Q: What does DFT (PBEsol) give for W3Ni2 in C2/m?
A: The unit cell volume is 135.3 Å³ and the number of atoms in the cell is 10.

Q: What does PET-OMat-S (machine-learned potential) give for Ru4Co3 in I4/mmm?
A: The unit cell volume is 175.8 Å³ and the number of formula units Z is 2.

Task: estimate the PET-OMat-S (machine-learned potential) result for AuRhS2 in P2/c.
Answer: unit cell volume 150.5 Å³ and number of formula units Z 2

Q: What does r2SCAN meta-GGA give for Ti5NbC6 in C2/m?
A: The unit cell volume (Z = 2) is 247.9 Å³.

Q: What does PET-OMat-S (machine-learned potential) give for Sr3SnTe4 in Pmm2?
A: The unit cell volume is 297.0 Å³ and the number of formula units Z is 1.

Task: estimate the SevenNet-l3i5+D3(BJ) (machine-learned potential) result for palmierite-type Ba3Nb2O8 in R-3m.
Answer: unit cell volume (hexagonal axes) 690.3 Å³ and number of formula units Z 3

Task: estimate the DFT (PBEsol) result for rock-salt HgS (remark: doubtful).
Answer: unit cell volume (8 atoms) 163.1 Å³ and volume per atom 20.39 Å³

Task: estimate the PET-OMat-S (machine-learned potential) result for MnFe2Co3 in Cmmm.
Answer: unit cell volume (12 atoms) 137.2 Å³